- B2 nickel monoaluminide (space group No. 221): r²SCAN spin polarization of the current (negative for minority spin) 0.00 %, minimum plasma frequency over all directions 7.34 eV, highest Drude plasma frequency along any direction 7.34 eV, ρλ product 7.3 10⁻¹⁶ Ω m², ρλ along the best axis 7.3 10⁻¹⁶ Ω m², ρ0λ along the worst transport axis 7.3 10⁻¹⁶ Ω m²
- Ta3Te4 (space group P63/m): r²SCAN+rVV10 spin polarization of the current (negative for minority spin) 0.00 %, Fermi velocity (RMS average) 2.94 10⁵ m/s, minimum plasma frequency over all directions 0.63 eV, ρλ product 40.9 10⁻¹⁶ Ω m², ρλ along the best axis 15.0 10⁻¹⁶ Ω m², ρ0λ along the worst transport axis 306.5 10⁻¹⁶ Ω m²
- Ba2BiMgO6 (space group No. 225): r²SCAN+rVV10 spin polarization of the current (negative for minority spin) -100 %, Fermi velocity (RMS average) 1.45 10⁵ m/s, minimum plasma frequency over all directions 1.54 eV, ρλ product 34.2 10⁻¹⁶ Ω m², ρλ along the best axis 34.2 10⁻¹⁶ Ω m², ρ0λ along the worst transport axis 34.2 10⁻¹⁶ Ω m²
- ZrGeTe (space group No. 129): r²SCAN+D4 spin polarization of the current (negative for minority spin) 0.00 %, Fermi velocity (RMS average) 7.22 10⁵ m/s, ωp,a 3.94 eV, intraband plasma frequency for b-axis polarisation 3.94 eV, intraband plasma frequency for c-axis polarisation 1.33 eV, minimum plasma frequency over all directions 1.33 eV
- SnSb2 (space group No. 65): r²SCAN+rVV10 spin polarization of the current (negative for minority spin) 0.00 %, Fermi velocity (RMS average) 14.83 10⁵ m/s, minimum plasma frequency over all directions 9.85 eV, ρλ product 7.6 10⁻¹⁶ Ω m², ρλ along the best axis 7.3 10⁻¹⁶ Ω m², ρ0λ along the worst transport axis 7.8 10⁻¹⁶ Ω m²
- MgTi3N4 (space group No. 221): r²SCAN spin polarization of the current (negative for minority spin) 0.00 %, minimum plasma frequency over all directions 5.58 eV, highest Drude plasma frequency along any direction 5.58 eV, ρλ product 11.0 10⁻¹⁶ Ω m², ρλ along the best axis 11.0 10⁻¹⁶ Ω m², ρ0λ along the worst transport axis 11.0 10⁻¹⁶ Ω m²
- Ru2AlSi (space group No. 225): r²SCAN spin polarization of the current (negative for minority spin) 0.00 %, minimum plasma frequency over all directions 6.69 eV, highest Drude plasma frequency along any direction 6.69 eV, ρλ product 9.3 10⁻¹⁶ Ω m², ρλ along the best axis 9.3 10⁻¹⁶ Ω m², ρ0λ along the worst transport axis 9.3 10⁻¹⁶ Ω m²
- MgTi3Ni4 (space group R-3m): r²SCAN spin polarization of the current (negative for minority spin) 0.00 %, minimum plasma frequency over all directions 2.31 eV, highest Drude plasma frequency along any direction 3.18 eV, ρλ product 15.8 10⁻¹⁶ Ω m², ρλ along the best axis 13.5 10⁻¹⁶ Ω m², ρ0λ along the worst transport axis 24.0 10⁻¹⁶ Ω m²